formula  space group  case  method  WF [eV]
Tm2Mo2C3(001)  C2/m, No. 12  outermost layer Tm, subsurface C  DFT-r2SCAN  3.15
HfTi2TaAu2N2(001)  P2_1/m, No. 11  -  DFT-r2SCAN  4.30